DFT results

Formula & Symmetry & System & Method & Result \\
\hline
rocksalt zinc(II) oxide & - & ε = +1% along [001], all other strain components zero & PBEsol & E(ε) − E(0) 0.630 meV per atom; σ_uniaxial (tensile > 0) 2.422 GPa \\
Au3Cu & Pm-3m & +3.6% shear strain between [110] and [001] & PET-OMat-S (machine-learned potential) & E(ε) − E(0) 2.189 meV per atom; stress in shear 1.206 GPa \\
SrHOI & P6₃mc & (0001) biaxial strain, ε∥ = -3%, ε⊥ = 0 & PBEsol & E(ε) − E(0) 11.70 meV per atom; mean in-plane stress (negative in compression) -3.058 GPa \\
AsSeCl & P3m1 & +3% biaxial strain in the (0001) plane, other dimensions held & r2SCAN+D4 & E(ε) − E(0) 14.13 meV per atom; mean in-plane stress (negative in compression) 3.058 GPa \\